With r2SCAN+rVV10, we obtain for Co₃LaKGe₃ in No. 129 a volume of the conventional unit cell (16 atoms) of 303.2 Å³ and a volume per atom of 18.95 Å³.
Calculations on Ga₂Rh₃Ce in No. 191 with GGA-PBE yield a unit cell volume of 104.5 Å³, a number of atoms in the cell of 6 and a volume per atom of 17.42 Å³.
With r²SCAN, we obtain for Mg6IrAg2 in P-3m1 a volume of the unit cell (9 atoms) of 164.6 Å³ and a volume per atom of 18.29 Å³.
Calculations on PdPtCo in No. 156 with PET-OMat-S (machine-learned potential) yield a unit cell volume of 42.54 Å³, a number of atoms in the cell of 3 and a volume per atom of 14.18 Å³.
Calculations on BaV2Sb2 in I4/mmm with r²SCAN yield a conventional cell volume of 281.0 Å³ and a number of atoms in the cell of 10.
With GGA-PBE, we obtain for Ge2N2O in Cmc21 a unit-cell volume of 285.8 Å³ and a number of atoms in the cell of 20.
With r²SCAN, we obtain for YbRaF₅ in No. 15 a cell volume V of 431.2 Å³, a number of atoms in the cell of 28 and a volume per atom of 15.40 Å³.
With GGA-PBEsol, we obtain for ordered Hg₀.₅Zn₀.₅Se₀.₅Te₀.₅ in No. 160 a unit cell volume (hexagonal axes) of 340.2 Å³ and a number of atoms in the cell of 12.
Calculations on NaCuMnSe2 in Cm with GGA-PBEsol yield a unit cell volume (10 atoms) of 199.4 Å³ and a volume per atom of 19.94 Å³.
With TM, we obtain for GaAsO4 in F-43m a cell volume V of 519.2 Å³ and a number of formula units Z of 4.
With r2SCAN+D3(BJ), we obtain for AuGa2 in Fm-3m a unit cell volume of 224.0 Å³ and a number of atoms in the cell of 12.
With GGA-PBEsol, we obtain for CuRuLiSi in No. 216 a conventional cell volume of 183.5 Å³ and a number of formula units Z of 4.
Calculations on CdHg3Se2Te2 in Cmm2 with GGA-PBE yield a unit cell volume (16 atoms) of 537.4 Å³.
Calculations on AlTlHfAs₂ in No. 115 with GGA-PBEsol yield a cell volume of 130.2 Å³, a number of atoms in the cell of 5 and a volume per atom of 26.05 Å³.
With HSE06+D3, we obtain for Sc₂CBr₂ in No. 166 a cell volume (hexagonal axes, 15 atoms) of 285.2 Å³ and a volume per atom of 19.01 Å³.
With r²SCAN, we obtain for Al₂CoMg in No. 63 a cell volume V (16 atoms) of 247.0 Å³ and a volume per atom of 15.44 Å³.